First-principles data

rev-vdW-DF2 gives Ni5TiS2 (space group I4/mmm) a cell volume V (16 atoms) of 219.0 Å³ and a volume per atom of 13.69 Å³. PBEsol predicts that BaLa2HfO6 (space group P21/c) has a cell volume V of 323.5 Å³, a number of atoms in the cell of 20 and a volume per atom of 16.18 Å³. PET-MAD-S 1.6 (machine-learned potential) gives CdPdY (space group F-43m, No. 216) a cell volume V (Z = 4) of 292.6 Å³. PBEsol gives barium indate (space group C2/m, No. 12) a cell volume V of 303.8 Å³, a number of formula units Z of 2 and a volume per atom of 16.88 Å³.